First-principles data

r2SCAN meta-GGA gives monoclinic AgBa₂In (P2₁/m) an In 5p PDOS per atom integrated over occupied states of 3.3 and a barycentre of the filled part of the In 5p band referenced to the Fermi energy of -1.15 eV.
r2SCAN meta-GGA gives Ca3C3I2 (Cmcm) a C 2p PDOS per atom integrated over occupied states of 3.6, an I 5p PDOS per atom integrated over occupied states of 5.7 and a VBM-referenced center of mass of the occupied I 5p partial DOS of -3.17 eV.
r2SCAN meta-GGA predicts that orthorhombic Au₈GeIn₂ (Immm) has an Au 5d PDOS per atom integrated over occupied states of 9.7, a barycentre of the filled part of the Au 5d band referenced to the Fermi energy of -4.66 eV, an In 5s PDOS per atom integrated over occupied states of 1.4, a barycentre of the filled part of the In 5s band referenced to the Fermi energy of -5.94 eV, an In 5p PDOS per atom integrated over occupied states of 2.2 and a barycentre of the filled part of the In 5p band referenced to the Fermi energy of -4.11 eV.
r2SCAN meta-GGA predicts that orthorhombic LaNi₁₀Si₂ (Immm) has a La 5d PDOS per atom integrated over occupied states of 2.6, a barycentre of the filled part of the La 5d band referenced to the Fermi energy of -3.17 eV, a La 4f PDOS per atom integrated over occupied states of 0.3, a barycentre of the filled part of the La 4f band referenced to the Fermi energy of -1.97 eV, a Ni 3d PDOS per atom integrated over occupied states of 8.9 and a barycentre of the filled part of the Ni 3d band referenced to the Fermi energy of -1.97 eV.
r2SCAN meta-GGA predicts that tetragonal NbTa₂Zr (P4/mmm) has a Zr 4d PDOS per atom integrated over occupied states of 3.1, a barycentre of the filled part of the Zr 4d band referenced to the Fermi energy of -1.51 eV, a Ta 5d PDOS per atom integrated over occupied states of 3.9, a barycentre of the filled part of the Ta 5d band referenced to the Fermi energy of -1.63 eV, a Nb 4d PDOS per atom integrated over occupied states of 4.4 and a barycentre of the filled part of the Nb 4d band referenced to the Fermi energy of -1.86 eV.
r2SCAN+rVV10 predicts that CaYAuTe3 (Pnma) has an Y 4d PDOS per atom integrated over occupied states of 1.9, an Au 5d PDOS per atom integrated over occupied states of 9.8, a VBM-referenced center of mass of the occupied Au 5d partial DOS of -4.35 eV, a Te 5s PDOS per atom integrated over occupied states of 1.8, a VBM-referenced center of mass of the occupied Te 5s partial DOS of -11.22 eV and a Te 5p PDOS per atom integrated over occupied states of 4.8.
r2SCAN+rVV10 gives monoclinic C₁₄H₁₂N₂S₄ (P2₁/c) a S 3p PDOS per atom integrated over occupied states of 3.8 and a VBM-referenced center of mass of the occupied S 3p partial DOS of -3.42 eV.
r2SCAN+U+rVV10 predicts that C20H28MnNa2O26 (C2/m) has a Mn 3d PDOS per atom integrated over occupied states of 5.2, a VBM-referenced center of mass of the occupied Mn 3d partial DOS of -1.74 eV, a H 1s PDOS per atom integrated over occupied states of 0.4, a VBM-referenced center of mass of the occupied H 1s partial DOS of -7.87 eV, a C 2p PDOS per atom integrated over occupied states of 2.3 and a VBM-referenced center of mass of the occupied C 2p partial DOS of -6.07 eV.